Calculated properties

crystal, symmetry, functional, result
cubic In2Ge2O7, No. 227, PET-OMat-S (machine-learned potential), cell volume V (88 atoms) 964.7 Å³
pyrochlore Cd2Ta2O7, -, MACE-MPA-0 (machine-learned potential), unit cell volume (Z = 8) 1167 Å³
orthorhombic Dy4GaSbS9, No. 41, BLYP, volume of the unit cell (Z = 8) 2872 Å³
tetragonal ZrTiAs, No. 139, hybrid DFT (HSE06), cell volume 209.9 Å³; number of atoms in the cell 12
α-RuP4, No. 14, DFT (PBE), volume of the conventional unit cell (10 atoms) 156.2 Å³
trigonal Hg3Be5S5Se3, No. 156, PET-MAD-S 1.6 (machine-learned potential), cell volume V (Z = 1) 308.8 Å³
BaIBr2, C2/m, r2SCAN+rVV10, unit-cell volume (16 atoms) 657.0 Å³
monoclinic LiBeF3, No. 15, r2SCAN0, cell volume (40 atoms) 372.4 Å³
orthorhombic Re2AlB2, No. 65, DFT (LDA), unit cell volume (Z = 2) 104.4 Å³
rhombohedral Bi2In2P2Se3, No. 160, rev-vdW-DF2, "unit cell volume (hexagonal axes, 27 atoms) 762.8 Å³"
tetragonal YFe2Ge2, No. 139, DFT (r2SCAN), unit cell volume (Z = 2) 167.1 Å³; volume per atom 16.71 Å³
monoclinic SrCaAu2Zn2, No. 12, PET-MAD-S 1.6 (machine-learned potential), cell volume V (12 atoms) 283.6 Å³